Q: What does r2SCAN meta-GGA give for Ti4Mo2C3As3 [C2/c, No. 15]?
A: The formation energy is -0.80 eV per atom.